Crystal & Symmetry & Method & Result \\
\hline
LaPd$_4$Zn$_2$ & I4/mmm & r²SCAN & volume of the unit cell 240.1 Å³; number of formula units Z 2 \\
Ti$_6$BeGe$_2$ & P$\bar{6}$2m & r²SCAN & volume of the unit cell 140.8 Å³; number of formula units Z 1; volume per atom 15.65 Å³ \\
Cd$_5$Cu & Cmmm & r²SCAN & volume of the conventional unit cell (12 atoms) 235.3 Å³ \\
Tl2HgSnTe4 & I-42m & r²SCAN0 & unit cell volume 534.4 Å³; number of atoms in the cell 16 \\